Calculated properties

Compound & Symmetry & Theory & Result \\
\hline
CdMg$_{2}$S$_{2}$Se & Cmc2$_{1}$, #36 & DFT-PBEsol & volume of the unit cell (Z = 4) 583.8 Å³; volume per atom 24.32 Å³ \\
ordered Mg$_{0.4}$Zn$_{0.6}$S$_{0.6}$Se$_{0.4}$ & Cm, #8 & DFT-PBEsol & volume of the unit cell (20 atoms) 434.0 Å³ \\
ordered Mg$_{0.5}$Cd$_{0.5}$S$_{0.5}$Se$_{0.5}$ & P3m1, #156 & SevenNet-0 (machine-learned potential) & volume of the unit cell (4 atoms) 105.8 Å³ \\
CsRbBi2F8 & C2 & SevenNet-l3i5+D3(BJ) (machine-learned potential) & volume of the unit cell 462.5 Å³; number of formula units Z 2 \\
Ga$_{3}$Tc(NO$_{2}$)$_{4}$(NO$_{3}$)$_{16}$ & I$\bar{4}$, #82 & r2SCAN+rVV10 & volume of the unit cell 1898 Å³; number of atoms in the cell 160; volume per atom 11.86 Å³ \\
Ta$_{2}$V$_{2}$WCr & P4mm, #99 & DFT-HSE06 & volume of the unit cell (Z = 1) 89.34 Å³; volume per atom 14.89 Å³ \\
MnCrGa & Fmm2, #42 & MACE-MPA-0 (machine-learned potential) & volume of the unit cell (Z = 4) 151.5 Å³ \\
CdPb4Se5 & I-4m2 & PET-OMAD-S (machine-learned potential) & volume of the unit cell 723.5 Å³; number of atoms in the cell 20 \\
Ac$_{2}$AgCd & Fm$\bar{3}$m, #225 & DFT-r2SCAN & volume of the unit cell 518.9 Å³; number of formula units Z 4; volume per atom 32.43 Å³ \\
NiGe & I4$_{1}$/amd, #141 & PET-MAD-S 1.6 (machine-learned potential) & volume of the unit cell (Z = 4) 100.5 Å³ \\
Co$_{2}$PdPtFe$_{8}$ & C2/m, #12 & DFT-PBEsol & volume of the unit cell (24 atoms) 285.0 Å³ \\
TaSbO$_{4}$ & Pbcn, #60 & r2SCAN+rVV10 & volume of the unit cell (24 atoms) 331.2 Å³ \\
Zr$_{5}$Al$_{3}$ & I4/mcm, #140 & DFT-r2SCAN & volume of the unit cell (32 atoms) 659.9 Å³ \\
Ba2Pd3O4Br2 & I4/mmm & rev-vdW-DF2 & volume of the unit cell 479.4 Å³; number of atoms in the cell 22; volume per atom 21.79 Å³ \\
RbCo$_{3}$O$_{6}$ & C2/m, #12 & DFT-PBEsol & volume of the unit cell (20 atoms) 266.0 Å³ \\
Sn2GeSiO8 & Cmm2 & MACE-MPA-0 (machine-learned potential) & volume of the unit cell 254.9 Å³; number of formula units Z 2; volume per atom 10.62 Å³ \\